[r²SCAN] silver orthosilicate(111) slab in P4_2/n, tetragonal: surface energy = 0.59 J/m²
[HSE06] AgZn2F5 in Cmcm: calculated least direct gap = 3.42 eV, calculated band gap with spin-orbit coupling = 3.37 eV
[r²SCAN+U] BaGaWO5 in C2/c: mean Bader basin volume (Ba) = 23.4 Å³, mean Bader basin volume (Ga) = 9.2 Å³, mean Bader basin volume (W) = 9.7 Å³, mean Bader basin volume (O) = 14.5 Å³
[r²SCAN] KLiYF5 in P21/c: elastic constant (C44) = 27.4 GPa, elastic constant (C55) = 37.8 GPa, elastic constant (C66) = 24.5 GPa, elastic constant (C15) = 7.8 GPa, elastic constant (C25) = 3.2 GPa, elastic constant (C35) = 14.9 GPa
[r²SCAN] Si2Th3(100) slab in P4/mbm, tetragonal: surface energy = 1.52 J/m²
[r²SCAN] Pd3Pt2V in Cmmm, orthorhombic: field gradient Vzz (V) = 3.26 ×10²¹ V/m², quadrupole coupling size (V) = 4.09 MHz, highest NQR line (V) = 0.875 MHz
[r²SCAN] As4Ta5(120) slab in I4/m, tetragonal: work function = 3.90 eV
[r²SCAN+rVV10] As3Ga3In2S3 in Pmm2, orthorhombic: elastic constant (C11) = 109 GPa, elastic constant (C12) = 12.2 GPa, elastic constant (C13) = 33.2 GPa, elastic constant (C22) = 86.3 GPa, elastic constant (C23) = 30.0 GPa, elastic constant (C33) = 67.5 GPa
[r²SCAN] monoclinic yttrium orthoniobate: formation energy = -3.46 eV per atom
[GGA-PBEsol] BeBi18In4NZr30 in P31m, trigonal: bulk modulus = 104 GPa
[GGA-PBEsol] ordered In0.5Al0.5N in R-3m, rhombohedral (remark: without LO-TO splitting): highest zone-center phonon = 607 cm⁻¹
[r²SCAN with HSE06 band edges] N3TaZn2 in Cmc2_1, orthorhombic, Li_Zn, μi fixed by the host's decomposition phases (remark: further charges may be stable): formation energy with Fermi level in mid gap = 1.28 eV
[HSE06 with spin–orbit coupling] mullite-type Al5BO9, negative charge carriers (e⁻): highest power factor over relaxation time (300 K) = 2.9 ×10¹⁰ W/(m K² s), highest power factor over relaxation time (600 K) = 8.1 ×10¹⁰ W/(m K² s), highest power factor over relaxation time (900 K) = 15 ×10¹⁰ W/(m K² s)
[r²SCAN+U] Ba4NiTc2O12 in R-3m: effective density of valence states at 300 K = 4.1e+20 per cm³, distance to the next valence band of its spin = 0.00 eV, distance to the valence top of the other spin = 0.05 eV
[r²SCAN] CGa2OTi4 in P-3m1, trigonal: interband ε2 (3 eV) = 13, interband ε2 (5 eV) = 14
[r²SCAN+rVV10] Te-S-Ge glass (28 at.% S and 20 at.% Ge, balance Te) (remark: a learned potential made the glass): harmonic heat capacity (500 K) = 0.271 J/(g K), harmonic heat capacity (600 K) = 0.273 J/(g K)
[the Boltzmann equation for a metal (on r²SCAN's electron-phonon coupling, with PBEsol's spin-orbit correction)] Pt3RhSc4 in Im-3m, cubic, spin-orbit: if heavy: phonon-limited resistivity at 300 K = 15.57 μΩ cm, phonon-limited resistivity at 300 K along the best direction in r2SCAN, with any correction for spin-orbit coupling = 15.57 μΩ cm, ratio of the highest to the lowest resistivity by direction in r2SCAN, with any correction for spin-orbit coupling = 1.00, mean free path of electrons at 300 K in r2SCAN, with any correction for spin-orbit coupling = 6.3 nm, Drude lifetime of the electrons at 300 K in r2SCAN, with any correction for spin-orbit coupling = 8.0 fs, resistivity at 300 K of a square wire 8 nm wide in r2SCAN, with any correction for spin-orbit coupling = 21.2 μΩ cm
[GAM] indium monoantimonide-I, +3.6% [110] uniaxial strain: lowest optical phonon at the zone centre (negative if imaginary) = 144.7 cm⁻¹
[r²SCAN+rVV10 shifted to the HSE06 gap] AlGePo in R-3m: refractive index at long wavelengths = 3.26, electronic permittivity = 10.6, refractive index at 589 nm = 3.64, birefringence at long wavelengths = 0.228, birefringence at 589 nm = 0.141, onset of direct absorption at 1 per μm = 1.31 eV
[HSE06] C10H8N2O8 in P2_1/c, monoclinic: calculated least direct gap = 3.03 eV, calculated band gap with spin-orbit coupling = 2.99 eV
[r²SCAN+U] double perovskite MnNiO6Sc2: magnetic moment = 0.50 μB per atom
[r²SCAN with spin–orbit coupling] CrHfO6Ti in P4_2nm, tetragonal: magnetic anisotropy constant = 0.099 MJ/m³, magnetic anisotropy energy = 0.060 meV per magnetic atom, magnetic anisotropy field = 1.0 T, magnetic hardness parameter = 1.47, bound on the energy product = 11 kJ/m³, spin magnetisation = 0.24 T
[r²SCAN+rVV10] La5Se6Y in C2/m, monoclinic (remark: metallic, and in good metals electrons carry most of the heat): bulk over shear modulus = 2.25, longitudinal sound speed = 4.40 km/s, transverse sound speed = 2.32 km/s, mean sound speed = 2.60 km/s, Debye temperature = 257 K, minimum lattice thermal conductivity = 0.55 W/(m K)
[r²SCAN] Mg2GeO4 in Imma: lowest optical phonon at the zone centre (negative if imaginary) = 151.8 cm⁻¹, mean lattice thermal conductivity at 300 K = 21.71 W/(m K), mean lattice thermal conductivity at 300 K with a single isotope of each element = 22.25 W/(m K)